formula, symmetry, case, theory, remark, result
ZnTa2N4, "Fd-3m, no. 227", -, r²SCAN+SOC, "The undoped crystal's own electrons and holes change the coefficient by 10 μV/K or more up to 10¹⁸ per cm³ at 600 K and up to 10¹⁹ at 900 K, and the second set's often at heavier doping and lower temperature too. Those values, of which some even have their sign reversed, hang on the gap, and on giving electrons and holes the same relaxation time. r2SCAN usually makes a gap too narrow. HSE06 gives these bands a gap of 1.10 eV", "S (undoped, 300 K) -397 uV/K; S (undoped, 600 K) -241 uV/K; S (undoped, 900 K) -170 uV/K"
Nb2Pt9Cu, P4/mmm, -, r2SCAN meta-GGA, -, wavelength of the reflectance dip 480 nm; R_min at the reflectivity dip 60 %
RuIr5Ga6, "Immm, no. 71", -, r2SCAN meta-GGA, -, real relative permittivity (n² − k²) at 633 nm 3.4; imaginary part of the dielectric function at 633 nm 16
Ge3Si2C3, "Fmm2, no. 42", -, r²SCAN+SOC, -, formation energy from the elements 0.28 eV atom⁻¹
Rb2K2Sb2O5, Cm, -, r2SCAN meta-GGA, -, electron mass 21° off the ab-plane normal 1.3 m_0; electron effective mass along [010] 1.5 m_0; electron effective mass m_e* at 14° to [10−1] 2.0 m_0
titanium(II) bromide, "P63mc, no. 186", -, r²SCAN+U+rVV10, -, maximum spin moment within an atomic sphere 1.61 μ_B; energy of the lowest competing magnetic order relative to the lowest altermagnetic order -17 meV per magnetic atom
Ti4GeN3, "P63/mmc, no. 194", -, r2SCAN meta-GGA, -, highest phonon frequency ω_max 594 cm^-1; phonon band centre 352 cm^-1; Debye temperature from the first moment of the phonon density of states 676 K; largest frequency gap in the phonon band structure 138 cm^-1; zero-point energy 65.6 meV per atom; isochoric specific heat capacity (298 K) 0.504 J/g·K
Cr6O11, P-1, -, r²SCAN+U, -, incompressibility 222 GPa
CrFeIr6, "P4/mmm, no. 123", superlattice with 1/1 periodicity, r²SCAN+SOC, -, net magnetization 0.57 Bohr magnetons per atom
lithium hydrazinium tetrafluoroberyllate, "Pna21, no. 33", -, r2SCAN meta-GGA, -, "bandgap pressure coefficient α_P 15.4 meV/GPa; calculated hydrostatic deformation potential of the gap (dE_g/dlnV) -0.56 eV; calculated direct band gap deformation potential ∂E_g,dir/∂ln V -0.56 eV; incompressibility K 36.5 GPa"
FeCo2Ni, "I-4m2, no. 119", -, r2SCAN meta-GGA, -, spectral reflectance R(λ) at 450 nm 57 %; spectral reflectance R(λ) at 550 nm 62 %; spectral reflectance R(λ) at 633 nm 63 %; spectral reflectance R(λ) at 650 nm 63 %
CrSbTe, "P213, no. 198", -, r2SCAN meta-GGA, -, G-modulus 45.9 GPa; Young's modulus of elasticity 111 GPa; Poisson ratio (ν) 0.21; theoretical density 6.73 g/cm3; incompressibility K 65.0 GPa; universal anisotropy 0.08
cadmium carbodiimide(01-12) slab, "R-3m, no. 166", -, r2SCAN meta-GGA, -, surface ionization potential 5.01 eV
monoclinic hafnium dioxide, -, Hf-site Nb next to O-site C (Nb_Hf–C_O), PBE0, C_O–Nb_Hf(+5) may not be converged, pairing energy (energy released on pairing) for (C_O-Nb_Hf)^5+ from C_O^4+ + Nb_Hf^+ -0.70 eV
Rb2NaRhF6, "Fm-3m, no. 225", hole carriers, HSE06+SOC, "The holes are so heavy that they may hop rather than move in bands, which the calculation assumes", maximum S²σ/τ at room temperature 3.7 ×10¹⁰ W/(m K² s); maximum S²σ/τ at 600 K 2.5 ×10¹⁰ W/(m K² s); maximum S²σ/τ at 900 K 2.2 ×10¹⁰ W/(m K² s)
CaPt2Au4, "I4/mmm, no. 139", -, r2SCAN meta-GGA, -, cell volume per atom 18.6 A^3/atom
Ra3Fe3TaSi2O14, P321, -, r²SCAN+U shifted to the HSE06 gap, -, n(E ⊥ c) at 589 nm 1.89; refractive index along the c axis at 589 nm 1.96
Ti3VRu2Si4, "Amm2, no. 38", "ε = +3% along [010], all other strain components zero", r2SCAN meta-GGA, -, mean NN distance 2.463 Å; shortest V–X distance (X in the first shell) 2.515 Å; longest V–neighbour distance in the first coordination sphere 3.300 Å
TaV5C3, C2/m, -, r2SCAN meta-GGA, -, Fermi-level density of states 0.65 per eV per atom
L12 CrPd3, -, -, mBEEF, not the ground state, cell volume per atom 14.5 A^3/atom
Ca4P2Te, I-42d, -, r²SCAN+rVV10 and r²SCAN, -, max. longitudinal piezo coefficient e 0.34 C/m2; effective d_33 along the optimum direction 7.0 pC/N; largest piezoelectric shear constant d 13.0 pC/N; absolute hydrostatic piezoelectric constant d_h 0.0 pC/N; longitudinal g_max 43.0 mV m/N; largest squared thickness coupling factor 0.9 %
MnNb3S6, P6322, -, r2SCAN meta-GGA, -, average Mn vibrational frequency ω_av 148 cm^-1; average Nb vibrational frequency ω_av 204 cm^-1; average S vibrational frequency ω_av 294 cm^-1
SixCr1−xSe2 (x = 0.625), "P21/c, no. 14", random-alloy phase, r²SCAN+rVV10, -, mean nearest-neighbor Si–Se bond distance 2.29 Å; mean nearest-neighbor Cr–Se bond distance 2.32 Å
IrTaO4, "I41md, no. 109", mobile electrons, HSE06+SOC, -, maximum S²σ/τ at room temperature 12 ×10¹⁰ W/(m K² s); maximum S²σ/τ at 600 K 32 ×10¹⁰ W/(m K² s); maximum S²σ/τ at 900 K 46 ×10¹⁰ W/(m K² s)
Mg3RhGa, "Cmcm, no. 63", -, r2SCAN meta-GGA, -, bare intraband plasma frequency ħω_p 4.25 eV; minimum unscreened plasma energy over polarizations 3.08 eV; energy of the lowest plasmon mode 13.23 eV; plasmonic quality factor −ε_1/ε_2 at 633 nm 0.32; opaque-surface solar absorptance α_sol 39 %; visible light transmission (VLT) through a 10 nm film 25 %
RuCoAl, "Cmcm, no. 63", biaxially strained by -0.8% in the (001) plane, PET-OMat-S (machine-learned potential), -, lowest Γ-point phonon frequency excluding acoustic modes (imaginary reported as negative) 24.23 cm^-1
HgNbS4, "P-1, no. 2", -, r²SCAN+rVV10, -, distance to the convex hull 145 meV per atom; E_coh per atom 3.89 eV atom⁻¹; theoretical density 4.99 g/cm3; ΔE_f with SOC -0.572 eV atom⁻¹
GaAl4P5, I-4, +0.5% biaxial strain in the (110) plane, r2SCAN meta-GGA, without LO-TO splitting, highest optical phonon frequency at Γ 439 cm^-1
YBiSe3, "P21/m, no. 11", "Se vacancy (V_Se), at (0.75, 0.25, -0.02), Wyckoff 2e, for the growth condition that minimizes the defect's E_f", r²SCAN+rVV10 with HSE06 band edges, further charges may be stable, ΔH_f (E_F = E_VBM + E_g/2) 0.93 eV
ScTi3Rh4, "P4/mmm, no. 123", -, r2SCAN meta-GGA, -, bare intraband plasma frequency ħω_p 4.99 eV; minimum unscreened plasma energy over polarizations 4.31 eV; energy of the lowest plasmon mode 11.59 eV; opaque-surface solar absorptance α_sol 43 %; visible light transmission (VLT) through a 10 nm film 30 %; energy width ΔE of the hyperbolic window 0.00 eV
ScHf3Al8, P3m1, -, r2SCAN meta-GGA, -, worst-axis ρ_0λ 29.3 ×10⁻¹⁶ Ω m²
ordered Hf0.5Zr0.5S2, "C2/m, no. 12", -, r²SCAN+rVV10, -, elastic modulus c11 31.9 GPa; elastic modulus c12 9.7 GPa; elastic modulus c13 14.0 GPa; elastic modulus c22 144 GPa; elastic modulus c23 28.4 GPa; elastic modulus c33 136 GPa